Task: estimate the r2SCAN+rVV10 shifted to the HSE06 gap result for C6H14N8O10S (space group C2/c, monoclinic).
Answer: long-wavelength refractive index 1.68, ε∞ 2.82, real part of the complex refractive index at 589 nm 1.71, long-wavelength Δn 0.236, birefringence at a wavelength of 589 nm 0.262 and Abbe number Vd 33

Q: What does r2SCAN+rVV10 shifted to the HSE06 gap give for Pb2CaI6 (space group R-3m, rhombohedral)?
A: The long-wavelength refractive index is 2.31, the ε∞ is 5.31, the real part of the complex refractive index at 589 nm is 2.46, the long-wavelength Δn is 0.029, the birefringence at a wavelength of 589 nm is 0.043 and the Abbe number Vd is 11.

Task: estimate the r2SCAN+rVV10 shifted to the HSE06 gap result for C14H20Se4 (space group P21/c, monoclinic).
Answer: long-wavelength refractive index 1.87, ε∞ 3.50, real part of the complex refractive index at 589 nm 1.92, long-wavelength Δn 0.285, birefringence at a wavelength of 589 nm 0.331 and Abbe number Vd 22

Q: What does r2SCAN+U shifted to the HSE06 gap give for MgCr3O(PO4)3 (space group P21/m)?
A: The long-wavelength refractive index is 1.77, the ε∞ is 3.15, the real part of the complex refractive index at 589 nm is 1.80, the long-wavelength Δn is 0.043, the birefringence at a wavelength of 589 nm is 0.047 and the Abbe number Vd is 37.

Q: What does r2SCAN shifted to the HSE06 gap give for NpLiNaO4 (space group Imma, orthorhombic)?
A: The long-wavelength refractive index is 1.90, the ε∞ is 3.60, the real part of the complex refractive index at 589 nm is 1.94, the long-wavelength Δn is 0.286, the birefringence at a wavelength of 589 nm is 0.321 and the Abbe number Vd is 29.

Q: What does r2SCAN+rVV10 shifted to the HSE06 gap give for Rb2Y2UTe6 (space group C2/m)?
A: The long-wavelength refractive index is 2.38, the ε∞ is 5.68, the real part of the complex refractive index at 589 nm is 2.62, the long-wavelength Δn is 0.228, the birefringence at a wavelength of 589 nm is 0.392 and the photon energy at which the direct absorption coefficient reaches 1 μm⁻¹ is 2.50 eV.

Q: What does r2SCAN shifted to the HSE06 gap give for UGd2Se5 (space group Pnma, orthorhombic)?
A: The long-wavelength refractive index is 2.88, the ε∞ is 8.32, the real part of the complex refractive index at 589 nm is 3.22, the long-wavelength Δn is 0.131, the birefringence at a wavelength of 589 nm is 0.300 and the photon energy at which the direct absorption coefficient reaches 1 μm⁻¹ is 1.57 eV.

Q: What does r2SCAN shifted to the HSE06 gap give for Ho(CO3)(OH) (space group P212121, orthorhombic)?
A: The long-wavelength refractive index is 1.73, the ε∞ is 3.00, the real part of the complex refractive index at 589 nm is 1.75, the long-wavelength Δn is 0.061, the birefringence at a wavelength of 589 nm is 0.064 and the Abbe number Vd is 66.